Computed values

DFT (r2SCAN) run on monoclinic Co1 I2 O6 (space group P21) finished: total magnetic moment per atom = 0.33 μ_B/atom
r2SCAN+U run on trigonal Fe1 Ir1 Mg1 O6 (space group P-31c) finished: total magnetic moment per atom = 0.34 μ_B/atom
DFT (r2SCAN) run on MnRuGe (space group P-62m) finished: total magnetic moment per atom = 1.39 μ_B/atom
r2SCAN+U run on SnMoF6 (space group C2/m) finished: total magnetic moment per atom = 0.25 μ_B/atom
r2SCAN+U run on Sr3NiRhO6 (space group R-3c) finished: total magnetic moment per atom = 0.09 μ_B/atom
DFT (r2SCAN) run on CO2 (space group I-42d) finished: total magnetic moment per atom = 0.00 μ_B/atom
r2SCAN+U run on ZnV2O4 (space group P1) finished: total magnetic moment per atom = 0.00 μ_B/atom
DFT (LDA) run on PuB12 (space group Fm-3m), +3% uniaxial strain along [001], other dimensions held finished: total magnetic moment per atom = 0.32 μ_B/atom
AM05 run on monoclinic Co3 Ir3 Mo2 (space group Pm) finished: total magnetic moment per atom = 0.08 μ_B/atom
DFT (r2SCAN) run on Co3C2 (space group C2/m) (remark: the magnetic order is undecided) finished: total magnetic moment per atom = 1.08 μ_B/atom
DFT (r2SCAN) run on tetragonal Mg1 Te3 (space group P42/mmc) finished: total magnetic moment per atom = 0.00 μ_B/atom
HSE06+D3 run on YbAG (Yb3Al5O12) (remark: the magnetic order is undecided) finished: total magnetic moment per atom = 0.00 μ_B/atom
DFT (r2SCAN) run on orthorhombic Ca2 Ir1 O4 (space group Cmmm) finished: total magnetic moment per atom = 0.00 μ_B/atom
r2SCAN+U run on rhombohedral Ag1 I6 Na2 Pu1 (space group R3) finished: total magnetic moment per atom = 0.50 μ_B/atom
r2SCAN+rVV10 run on Hg2Cd3Se5 (space group I-4m2) finished: total magnetic moment per atom = 0.00 μ_B/atom
PBE0 run on cubic Ca1 Cl2 (space group Fm-3m) finished: total magnetic moment per atom = 0.00 μ_B/atom
r2SCAN+rVV10 run on monoclinic Co1 Pd1 Sb6 (space group C2/m) finished: total magnetic moment per atom = 0.04 μ_B/atom
DFT (r2SCAN) run on cubic Mo7 Nb9 (space group Pm-3m) finished: total magnetic moment per atom = 0.00 μ_B/atom
DFT-PBEsol run on cubic Ba2 Cd1 O6 Ru1 (space group Fm-3m), in the Ba2RuZnO6 lattice finished: total magnetic moment per atom = 0.20 μ_B/atom
r2SCAN+rVV10 run on cubic Eu1 Ru4 Sb12 (space group Im-3) finished: total magnetic moment per atom = 0.38 μ_B/atom [experimental value: saturation moment per atom = 0.365 μB (filled skutterudite, polycrystal, 2.1 K, saturated above 1 T)]
r2SCAN+rVV10 run on rhombohedral Te1 V1 (space group R-3m) finished: total magnetic moment per atom = 0.00 μ_B/atom
DFT (r2SCAN) run on monoclinic Cu5 La1 Si1 (space group C2/m) finished: total magnetic moment per atom = 0.00 μ_B/atom
PBE0 run on K4Sn2Si3O12 (space group R-3c) finished: total magnetic moment per atom = 0.00 μ_B/atom
DFT (r2SCAN) run on Fe3CoAs4 (space group Pm) finished: total magnetic moment per atom = 0.00 μ_B/atom
DFT-PBEsol run on TiBiS2 (space group P-6m2) finished: total magnetic moment per atom = 0.09 μ_B/atom
r2SCAN+U+rVV10 run on tetragonal Cl6 Cs2 Cu1 Zn1 (space group I4/mmm) finished: total magnetic moment per atom = 0.00 μ_B/atom
hybrid DFT (HSE06) run on LiZn2AlO4 (space group Pmn21) finished: total magnetic moment per atom = 0.00 μ_B/atom
DFT (r2SCAN) run on tetragonal Fe2 Mn1 Pt1 (space group I4/mmm) finished: total magnetic moment per atom = 0.52 μ_B/atom
TM run on trigonal Hf1 S3 Te1 V1 (space group P3m1), biaxially strained by +1.5% in the (0001) plane finished: total magnetic moment per atom = 0.19 μ_B/atom
DFT (r2SCAN) run on rhombohedral Co1 Fe5 Te6 (space group R-3) finished: total magnetic moment per atom = 1.35 μ_B/atom
hybrid DFT (HSE06) run on tetragonal Cu1 Np1 O1 P1 (space group P4/nmm), +0.8% axial strain in the [001] direction finished: total magnetic moment per atom = 0.75 μ_B/atom
DFT (r2SCAN) run on orthorhombic As2 Lu3 Se1 (space group Immm) finished: total magnetic moment per atom = 0.00 μ_B/atom